Calculated properties

Compound & Symmetry & Functional & Result \\
\hline
ZnIn2Se4 & R3m & r2SCAN+D4 & volume of the unit cell (hexagonal axes) 551.1 Å³; number of atoms in the cell 21 \\
GeSi2C2Sn & I-4m2 & DFT (PBE) & volume of the unit cell 189.6 Å³; number of formula units Z 2; volume per atom 15.80 Å³ \\
AlB3N4 & P-6m2 & r2SCAN+D4 & volume of the unit cell (8 atoms) 85.67 Å³; volume per atom 10.71 Å³ \\
Cd2SeTe & P-4m2 & DFT (PBE) & volume of the unit cell 131.8 Å³; number of formula units Z 1 \\
HfNbN2 & P-1 & r2SCAN meta-GGA & volume of the unit cell (8 atoms) 89.86 Å³ \\
Au2AgSn & Cmcm & DFT (PBEsol) & volume of the unit cell 297.7 Å³; number of atoms in the cell 16 \\
LaYRh6Ga4 & P6/mmm & rev-vdW-DF2 & volume of the unit cell (Z = 1) 209.7 Å³ \\
SrCaPb2Te4 & Cmmm & r2SCAN meta-GGA & volume of the unit cell (16 atoms) 561.5 Å³; volume per atom 35.09 Å³ \\
Lu3Cu3Ga8 & Immm & r2SCAN meta-GGA & volume of the unit cell (Z = 2) 467.3 Å³ \\
Y2Co12Ni5 & R3m & DFT (PBEsol) & volume of the unit cell (hexagonal axes) 689.7 Å³; number of atoms in the cell 57 \\
VNbS4 & Cmmm & revPBE & volume of the unit cell 232.8 Å³; number of formula units Z 2 \\
Fe2P-type Pt2Ge & P-62m & SCAN & volume of the unit cell 136.3 Å³; number of atoms in the cell 9 \\